{"formula": "sillenite-type Bi12GeO20", "case": "chlorine on the oxygen site, Wyckoff 8c, x = 0.3, y = 0.3, z = 0.3, in the chemical potential limit that most favors the defect", "xc": "r2SCAN with HSE06 band edges", "remark": "further charges may be stable", "defect formation energy at the valence band maximum (q = +1) [eV]": -0.83}
{"formula": "cristobalite-type BAsO4", "case": "arsenic vacancy, under the most favorable growth conditions for the defect", "xc": "r2SCAN with HSE06 band edges", "remark": "further charges may be stable", "defect formation energy at the valence band maximum (q = -3) [eV]": 19.97, "defect formation energy at the valence band maximum (q = -4) [eV]": 26.13, "defect formation energy at the valence band maximum (q = -5) [eV]": 30.86}